First-principles data

1. RbKZn2P2 in P-3m1: r2SCAN+rVV10 calculated band gap 1.20 eV
2. Ca2ZrSiO6 in P4/mmm, 1 + 1 superlattice: MACE-MPA-0 (machine-learned potential) volume 12.2 Å³ per atom